Calculated properties

According to r2SCAN+rVV10, InTaO4 (−111) (wolframite type) with a Mo (110) overlayer has a metal–substrate distance of 1.31 Å.